First-principles data

At the r²SCAN+U level, rhombohedral VWF6 (R-3, rhombohedral) shows an elastic modulus c11 of 45.5 GPa, an elastic modulus c12 of 0.3 GPa, an elastic modulus c13 of 26.7 GPa, an elastic modulus c33 of 77.6 GPa, an elastic modulus c44 of 39.6 GPa and an elastic modulus c14 of -20.5 GPa.
At the HSE06 with spin–orbit coupling level, hexagonal GeSb2Te4 shows a ni at room temperature of 2.2e+16 cm^-3, a ni at 600 K of 1.1e+18 cm^-3 and a ni at 900 K of 7.1e+18 cm^-3.
According to r²SCAN, tetragonal Hf2BiSb (P4mm, tetragonal) has a 5d orbital population per Hf atom (occupied states) of 3.1, a hafnium 5d band centre (filled states only, Fermi level at zero) of -1.85 eV, a 6s orbital population per Bi atom (occupied states) of 1.7, a bismuth 6s band centre (filled states only, Fermi level at zero) of -10.86 eV, a 6p orbital population per Bi atom (occupied states) of 3.4 and a bismuth 6p band centre (filled states only, Fermi level at zero) of -2.56 eV.
At the r²SCAN+D3(BJ) level, Li3SbSe2S2 (Fmm2) shows a volume of 22.9 Å³/atom.
At the HSE06 with spin–orbit coupling level, holes in orthorhombic CaIrIn4 (Pmma, orthorhombic) shows a Seebeck coefficient at 900 K and a carrier concentration of 1e+18 cm⁻³ of 3 μV/K, a Seebeck coefficient at 900 K and a carrier concentration of 1e+19 cm⁻³ of 2 μV/K, a Seebeck coefficient at 900 K and a carrier concentration of 1e+20 cm⁻³ of 2 μV/K and a Seebeck coefficient at 900 K and a carrier concentration of 1e+21 cm⁻³ of -1 μV/K.
According to r²SCAN, a H_{i}⁰ center in triclinic NbWS4 (P1, triclinic) (36-atom cell, from the pure elements) (remark: doubtful: it includes the strain energy of another functional's geometry) has a formation energy E_f of -0.09 eV.
According to r²SCAN, a Va_{Ge}⁰ center in orthorhombic Ga2GeO5 (Pnnm, orthorhombic) (Ge-rich) has a net magnetic moment change Δμ of 0.0 Bohr magnetons.
According to r²SCAN+rVV10 with HSE06 band edges, GaS on GeSe (remark: this method failed a lab check: barrier for holes) has a valence-band offset (GeSe minus GaS) of 1.82 eV.
At the r²SCAN+rVV10 with HSE06 band edges level, a Ga_{Al} center in tetragonal BaGaAlTe4 (P4/nbm, tetragonal) (in the growth that favours it most) shows an E_f(q = 0, EF = E_VBM) of 0.00 eV.
According to r²SCAN, CaAu8Ga2 (C2/m) has a maximum ρλ over the transport axes of 19.5 ×10⁻¹⁶ Ω m².
According to HSE, rhombohedral HgCd6S7 (R3m, rhombohedral) has a density ρ of 5.090 g/cm3, an average distance from each atom to its closest neighbor of 2.552 Å, a unit cell dimension a of 4.172 Å, a unit-cell parameter c of 71.39 Å and a mean distance between the mercury site and the 4 closest atoms of 2.562 Å.
According to strained cells' levels (r²SCAN, without spin-orbit coupling), tetragonal ordered IrHg0.5Zn0.5In2 (P42/m, tetragonal) (temperature: 600, bands: hse06, carriers: holes, doping: 19) has a valence-band deformation potential of 2.2 eV.